Calculated properties

DFT (r2SCAN) gives CuBeCr4Se8 [F-43m] an energy above the convex hull of 9 meV atom⁻¹, a cohesive energy of the solid of 3.77 eV/atom, a DOS at the Fermi level of 0.40 per eV per atom, a Sommerfeld constant without mass enhancement of 13.2 mJ/(mol K²) and a crystal density of 5.52 g cm⁻³.
r²SCAN, quasi-harmonic to first order, at constant pressure, with the electrons' part, if any predicts that hexagonal AlBS3 [P63, hexagonal] has a CP (r²SCAN, T = 300 K) of 96.0 J/(mol K).
DFT (r2SCAN) predicts that LaZrNi10 [Pmmm] has an energy above the convex hull of 20 meV atom⁻¹, a cohesive energy of the solid of 4.93 eV/atom, a DOS at the Fermi level of 0.71 per eV per atom, a Sommerfeld constant without mass enhancement of 20.2 mJ/(mol K²) and a crystal density of 8.54 g cm⁻³.
PBEsol+DMFT predicts that NiAs-type NbS has a γel of 3.528 mJ/(mol K²).
DFT (r2SCAN) gives orthorhombic La3Ni2Rh2Ge4 [Immm, orthorhombic] an energy above the convex hull of 0.0 meV atom⁻¹, a cohesive energy of the solid of 5.20 eV/atom, a DOS at the Fermi level of 0.55 per eV per atom, a Sommerfeld constant without mass enhancement of 14.3 mJ/(mol K²) and a crystal density of 7.83 g cm⁻³.
PBEsol+DMFT gives the tetragonal NiGe(0 0 1) surface [P4/nmm, tetragonal] (film thickness 9.6 Å) a γel of 4.026 mJ/(mol K²).
r²SCAN+rVV10 predicts that Ba2AgAu4Sb3 [P-4m2] has an energy above the convex hull of 34 meV atom⁻¹, a cohesive energy of the solid of 3.76 eV/atom, a DOS at the Fermi level of 0.27 per eV per atom, a Sommerfeld constant without mass enhancement of 6.4 mJ/(mol K²), a crystal density of 9.98 g cm⁻³ and a SOC-corrected formation energy of -0.634 eV/atom.
DFT (r2SCAN) predicts that monoclinic Li2BeSiO4 [Pc, monoclinic] has an entropy of lattice vibrations at 50 K of 1.6 J/(mol K), an entropy of lattice vibrations at 100 K of 10.4 J/(mol K), an entropy of lattice vibrations at 200 K of 46.4 J/(mol K), an entropy of lattice vibrations at 298 K of 87.2 J/(mol K), an entropy of lattice vibrations at 600 K of 191.2 J/(mol K) and an entropy of lattice vibrations at 1000 K of 284.0 J/(mol K).
PBEsol+DMFT gives orthorhombic NbCo6Ag5 [Cmmm, orthorhombic] a γel of 216.5 mJ/(mol K²).
DFT (r2SCAN) gives hexagonal Sr2Ca7 [P-62m, hexagonal] an energy above the convex hull of 47 meV atom⁻¹, a cohesive energy of the solid of 1.98 eV/atom, a DOS at the Fermi level of 1.18 per eV per atom, a Sommerfeld constant without mass enhancement of 25.02 mJ/(mol K²) and a crystal density of 1.83 g cm⁻³.
DFT (r2SCAN) predicts that Ba3CaGa3 [P63/mmc] has an energy above the convex hull of 34 meV atom⁻¹, a cohesive energy of the solid of 2.80 eV/atom, a DOS at the Fermi level of 0.61 per eV per atom, a Sommerfeld constant without mass enhancement of 10.08 mJ/(mol K²) and a crystal density of 4.63 g cm⁻³.
DFT (r2SCAN) predicts that cubic Ru2AlGe [Fm-3m, cubic] has an energy above the convex hull of 9 meV atom⁻¹, a cohesive energy of the solid of 5.52 eV/atom, a DOS at the Fermi level of 0.46 per eV per atom, a Sommerfeld constant without mass enhancement of 4.36 mJ/(mol K²) and a crystal density of 9.44 g cm⁻³.